Calculated properties

β-cristobalite silicon dioxide (I-42d) by GW (G₀W₀@PBEsol) → calculated bandgap 8.85 eV; vs expt.: SiO2 (amorphous, fused silica): band gap = 9.0 eV (298 K)
Ba$_{2}$Fe$_{3}$O$_{7}$ (P-42$_{1}$m) by DFT-r2SCAN → magnetic moment per atom 0.33 Bohr magnetons per atom
ScCuIn (P-62m) by DFT-r2SCAN → orbital-resolved DOS at E$_{F}$ for Sc 3d (eV⁻¹ per Sc atom) 0.58, orbital-resolved DOS at E$_{F}$ for Cu 3d (eV⁻¹ per Cu atom) 0.056, orbital-resolved DOS at E$_{F}$ for In 5s (eV⁻¹ per In atom) 0.020, orbital-resolved DOS at E$_{F}$ for In 5p (eV⁻¹ per In atom) 0.19
Ag$_{6}$AuZn$_{2}$ (C2/m) by DFT-r2SCAN → bare Drude plasma energy 7.64 eV, lowest unscreened intraband plasma energy over electric-field directions 7.08 eV, plasmonic quality factor −ε$_{1}$/ε$_{2}$ at 633 nm 3.4, fraction of incident sunlight absorbed by an opaque specimen 14 %, T$_{lum}$ (film thickness 10 nm) 44 %, hyperbolic spectral bandwidth Δ(ħω) 0.00 eV
SmScSi (I4/mmm) by DFT-r2SCAN → root mean square atomic displacement (Sm, ∥ c, 298 K) 0.074 Å, rms vibrational amplitude of samarium in a direction perpendicular to c at 298 K 0.083 Å, root mean square atomic displacement (Sc, ∥ c, 298 K) 0.099 Å, rms vibrational amplitude of scandium in a direction perpendicular to c at 298 K 0.086 Å, root mean square atomic displacement (Si, ∥ c, 298 K) 0.081 Å, rms vibrational amplitude of silicon in a direction perpendicular to c at 298 K 0.084 Å
Ti2Ni2AlSb (I-42d), electrons by r2SCAN+SOC (remark: The undoped crystal's own electrons and holes change the coefficient by 10 μV/K or more up to 10¹⁸ per cm³ at 600 K and up to 10¹⁹ at 900 K, and the second set's often at heavier doping and lower temperature too. Those values hang on the gap, and on giving electrons and holes the same relaxation time. HSE06 gives these bands a gap of 0.79 eV) → peak τ-scaled power factor σS²/τ at room temperature 14 ×10¹⁰ W/(m K² s), peak τ-scaled power factor σS²/τ at 600 K 34 ×10¹⁰ W/(m K² s), peak τ-scaled power factor σS²/τ at 900 K 56 ×10¹⁰ W/(m K² s)
Zr$_{3}$RuAl$_{3}$Si$_{2}$ (P-62m) by DFT-r2SCAN → incompressibility 144 GPa
triclinic CaSi$_{2}$O$_{5}$, at 300 K by DFT-r2SCAN → 3rd-order/2nd-order force ratio in percent for thermal displacements with classical statistics 12, 4ph percentage of the scattering rate of heat-carrying modes 5, 100 × κ$_{C}$/(κ$_{P}$ + κ$_{C}$) 11